Simulation summary

TiWRuAl [F-43m] | AM05 | cell volume: 235.7 Å³ | number of formula units Z: 4
trigonal CaTiAs2O8 [#147] | optB86b-vdW | cell volume V: 158.8 Å³ | number of formula units Z: 1
monoclinic CoMn2O6 [#12] | r2SCAN+U+rVV10 | unit cell volume (18 atoms): 185.2 Å³
tetragonal Hf4Ta4Se3S [#107] | HSE06+D3(BJ) | conventional cell volume: 436.3 Å³ | number of formula units Z: 2
tetragonal Y2ScIr5Si2 [#127] | r²SCAN | volume of the conventional unit cell (Z = 2): 335.2 Å³ | volume per atom: 16.76 Å³
Cr2W8N11 [Cmmm] | r²SCAN | conventional cell volume (42 atoms): 473.3 Å³
monoclinic Ca4Al2Si2O11 [#5] | r²SCAN | cell volume (Z = 2): 409.6 Å³
Eu5O4(SeO3)2I3 [C2/m] | r²SCAN | cell volume V: 771.2 Å³ | number of atoms in the cell: 40